Calculated properties

Task: estimate the r2SCAN with spin–orbit coupling result for LaAuO3 (space group Pbcm, No. 57).
Answer: valence-band spin-splitting energy 0.00 meV, VB spin-splitting coefficient α 0.00 eV Å, spin-orbit-induced spin splitting in the conduction band 0.00 meV and spin-splitting coefficient α for conduction electrons 0.00 eV Å

Task: estimate the r2SCAN with spin–orbit coupling result for K2SeBr6 (space group P4/mnc, No. 128).
Answer: valence-band spin-splitting energy 0.00 meV, VB spin-splitting coefficient α 0.00 eV Å, spin-orbit-induced spin splitting in the conduction band 0.00 meV and spin-splitting coefficient α for conduction electrons 0.00 eV Å

Q: What does r2SCAN with spin–orbit coupling give for CsAgH2 (space group I-42d, No. 122)?
A: The valence-band spin-splitting energy is 0.00 meV and the spin-orbit-induced spin splitting in the conduction band is 0.00 meV.

Task: estimate the r2SCAN with spin–orbit coupling result for Na2Mg2NiH6 (space group Pnma, No. 62).
Answer: valence-band spin-splitting energy 0.00 meV, VB spin-splitting coefficient α 0.00 eV Å, spin-orbit-induced spin splitting in the conduction band 0.00 meV and spin-splitting coefficient α for conduction electrons 0.00 eV Å